HSE03 gives a two-dimensional (2D) nanosheet of ZrBrCl (No. 11) (2 layers thick) a surface ionization energy of 4.7 eV. r2SCAN predicts that Y2Ag3BiSe6 (C2/m) has an elastic constant (C11) of 76.4 GPa, an elastic constant (C12) of 45.9 GPa, an elastic constant (C13) of 57.5 GPa, an elastic constant (C22) of 107 GPa, an elastic constant (C23) of 45.5 GPa and an elastic constant (C33) of 78.8 GPa. r²SCAN+rVV10 gives Au2SbSe3 (P-1) a density of 7.36 g/cm³, an energy above competing phases of 141 meV/atom, a cohesive energy of 3.11 eV/atom and a states at Fermi level of 0.21 per eV per atom. r²SCAN+rVV10 with HSE06 band edges predicts that the Cd_Mg defect in CdMg2Te3 (No. 9) (Wyckoff 4a (0, 0.08, 0), at the chemical potential limit that most favors the defect) has a formation energy with Fermi level at valence band top (charge +2) of 0.51 eV and a formation energy with Fermi level at valence band top (charge 0) of -0.01 eV. r2SCAN gives V8TlSe14S2 (No. 6) (remark: the magnetic order is undecided) a magnetic moment of 0.4 μB/atom. r2SCAN gives InNa2BS4 (No. 82) an energy above hull of 73 meV/atom, a cohesive energy of 3.76 eV/atom and a density of 2.90 g/cm³. vdW-DF3-opt1 predicts that Ga2AlBN4 (P3m1) has a hole mass (harmonic mean over directions) of 0.611 m_e. r²SCAN with spin–orbit coupling predicts that hole carriers in lead zirconate (No. 32) has a Seebeck coefficient at 900 K (doping 1e+18 per cm³) of 720 μV/K, a Seebeck coefficient at 900 K (doping 1e+19 per cm³) of 522 μV/K, a Seebeck coefficient at 900 K (doping 1e+20 per cm³) of 326 μV/K and a Seebeck coefficient at 900 K (doping 1e+21 per cm³) of 143 μV/K.